| Crystal | Symmetry | Functional | Remark | Result |
|---|---|---|---|---|
| BaCa2I4Br2 | C2 | r2SCAN meta-GGA | - | conventional cell volume (Z = 2) 771.6 Å³ |
| Mg4CuGa | I422 | DFT-LDA | - | conventional cell volume 216.7 Å³; number of atoms in the cell 12 |
| CsHS3 | P21 | r2SCAN meta-GGA | - | conventional cell volume (Z = 2) 281.6 Å³ |
| Hf3AlSi2 | Cmcm | r2SCAN meta-GGA | - | conventional cell volume (Z = 4) 421.9 Å³ |
| KAs | P212121 | r2SCAN meta-GGA | - | conventional cell volume (Z = 8) 501.6 Å³ |
| Sc4AsS2 | Cmcm | r2SCAN meta-GGA | - | conventional cell volume 537.3 Å³; number of formula units Z 4; volume per atom 19.19 Å³ |
| SrV2P2 | I4/mmm | GGA-PBE | - | conventional cell volume (Z = 2) 183.7 Å³ |
| Ga4Sb3As | P-43m | GGA-PBEsol | - | conventional cell volume 216.4 Å³; number of atoms in the cell 8 |
| SnGeO2 | R-3m | MACE-MPA-0 (machine-learned potential) | - | conventional cell volume (hexagonal axes) 183.4 Å³; number of atoms in the cell 12; volume per atom 15.28 Å³ |
| LaNiGe | I41md | r2SCAN meta-GGA | - | conventional cell volume 253.4 Å³; number of formula units Z 4 |
| CoCuAl5 | R3m | r2SCAN meta-GGA | - | conventional cell volume (hexagonal axes, Z = 3) 296.0 Å³ |
| Mg5O3 | Immm | r2SCAN meta-GGA | - | conventional cell volume 196.2 Å³; number of atoms in the cell 16; volume per atom 12.26 Å³ |
| VCo | Pm-3m | r2SCAN+rVV10 | - | conventional cell volume 23.90 Å³; number of formula units Z 1 |
| V5W3 | P4/mmm | GGA-PBEsol | - | conventional cell volume (Z = 1) 111.2 Å³; volume per atom 13.90 Å³ |
| zincblende ZnTe | - | r2SCAN meta-GGA | - | conventional cell volume (Z = 4) 228.3 Å³; volume per atom 28.54 Å³ |
| CrTaO4 | Cmcm | GGA-PBE | - | conventional cell volume (Z = 4) 312.2 Å³; volume per atom 13.01 Å³ |
| Zr7MoB16 | P6/mmm | r2SCAN meta-GGA | - | conventional cell volume 241.4 Å³; number of formula units Z 1 |
| Mn2FeGa | P4/mmm | SevenNet-l3i5 (machine-learned potential) | - | conventional cell volume 51.23 Å³; number of atoms in the cell 4; volume per atom 12.81 Å³ |
| Ba2LaTaO6 | I4/m | SCAN+rVV10 | - | conventional cell volume (Z = 2) 319.3 Å³ |
| HgZnSn2P4 | I-4 | HSE06 hybrid DFT | - | conventional cell volume (16 atoms) 384.5 Å³ |
| RuCoVSi6 | I4mm | MACE-MPA-0 (machine-learned potential) | - | conventional cell volume 255.1 Å³; number of formula units Z 2; volume per atom 14.17 Å³ |
| LiCoNbVO6 | P1 | r2SCAN+U | - | conventional cell volume (10 atoms) 103.5 Å³ |
| FePtCo2Mn8 | Pm | GGA-PBEsol | doubtful | conventional cell volume (12 atoms) 132.5 Å³ |
| Nb | Im-3m | rSCAN | - | conventional cell volume 36.39 Å³; number of atoms in the cell 2 |